Calculated properties

compound	space group	system	functional	remark	result
K₂Na₄Be₂O₅	P4₂/mnm	Al_Be	HSE06	-	transition level ε(+1/0) measured from the VBM 3.07 eV; transition level ε(+1/0) measured down from the CBM 1.07 eV
Ga₂SbP	I-42d	C_P	r2SCAN with HSE06 band edges	-	transition level ε(0/-1) measured from the VBM 0.03 eV; transition level ε(0/-1) measured down from the CBM 1.57 eV
LaSe₂	P2₁/c	Br_Se, 4e site (0.13, 0.74, 0.13)	HSE06	further charges may be stable	transition level ε(+1/0) measured from the VBM 0.68 eV; transition level ε(+1/0) measured down from the CBM 0.00 eV
Cd₃ZnSe₄	P-43m	Li_Cd	HSE06	further charges may be stable	transition level ε(+1/0) measured from the VBM 0.02 eV; transition level ε(+1/0) measured down from the CBM 1.68 eV; transition level ε(0/-1) measured from the VBM 0.11 eV; transition level ε(0/-1) measured down from the CBM 1.59 eV
Bi₂MgO₄	C2/m	Pb_Bi	r2SCAN with HSE06 band edges	-	transition level ε(0/-1) measured from the VBM 1.09 eV; transition level ε(0/-1) measured down from the CBM 2.14 eV
ferroelectric orthorhombic HfO₂	-	Ti_Hf-v_Hf pair	HSE06	Ti_Hf–v_Hf(+2) can rearrange into a lower defect; the host may rearrange around Ti_Hf–v_Hf(+2); the host may rearrange around Ti_Hf–v_Hf(0); Ti_Hf–v_Hf can rearrange into a lower defect	transition level ε(+2/0) measured from the VBM 0.51 eV; transition level ε(+2/0) measured down from the CBM 5.57 eV
GaSb	-	Ga_Sb-Ga_Sb pair	r2SCAN	at or just beyond a band edge in HSE06	transition level ε(-3/-4) measured from the VBM 0.67 eV
bixbyite Y₂O₃	-	F_O	HSE06	-	transition level ε(+1/-1) measured from the VBM 5.08 eV; transition level ε(+1/-1) measured down from the CBM 0.57 eV
CaSi₂O₅	P-1	Er_Ca, Wyckoff 2i, at 0.32 0.96 0.32 in direct coordinates	r2SCAN with HSE06 band edges	4f levels left out	transition level ε(-1/-2) measured from the VBM 6.65 eV; transition level ε(-1/-2) measured down from the CBM 0.29 eV; transition level ε(-2/-3) measured from the VBM 6.74 eV; transition level ε(-2/-3) measured down from the CBM 0.20 eV
α-Al₂O₃	-	Ge_Al-v_O pair	HSE06	Ge_Al–v_O can rearrange into a lower defect	transition level ε(-1/-2) measured from the VBM 6.66 eV; transition level ε(-1/-2) measured down from the CBM 1.44 eV
Cu₂Al₂Te₃S	C2	v_Cu	DD-RSH-CAM	-	transition level ε(0/-1) measured from the VBM 0.06 eV; transition level ε(0/-1) measured down from the CBM 2.41 eV
Y₂Mo₃O₁₂	Pba2	Yᵢ	DD-RSH-CAM	-	transition level ε(+3/+2) measured from the VBM 3.93 eV; transition level ε(+3/+2) measured down from the CBM 3.09 eV
orthorhombic SiP₂	Pbam	Ge_P, Wyckoff site 4h, x = 0.11, y = 0.61, z = 0.5	HSE06	-	transition level ε(+1/0) measured from the VBM 0.22 eV; transition level ε(+1/0) measured down from the CBM 1.66 eV; transition level ε(0/-1) measured from the VBM 0.90 eV; transition level ε(0/-1) measured down from the CBM 0.98 eV
Y₃CuGeSe₇	P6₃	Mg_Cu	HSE06	-	transition level ε(+1/0) measured from the VBM 2.04 eV; transition level ε(+1/0) measured down from the CBM 0.02 eV
C₉H₂₁P	P-1	v_H, Wyckoff 2i, at 0.21 0.45 0.49 in direct coordinates	DD-RSH-CAM	-	transition level ε(+1/0) measured from the VBM 1.83 eV; transition level ε(+1/0) measured down from the CBM 5.79 eV; transition level ε(0/-1) measured from the VBM 5.30 eV; transition level ε(0/-1) measured down from the CBM 2.32 eV
MoSeS	P-3m1	Se_Mo	r2SCAN+rVV10 with HSE06 band edges	further charges may be stable	transition level ε(0/-1) measured from the VBM 0.61 eV; transition level ε(0/-1) measured down from the CBM 0.68 eV; transition level ε(-1/-2) measured from the VBM 1.18 eV; transition level ε(-1/-2) measured down from the CBM 0.11 eV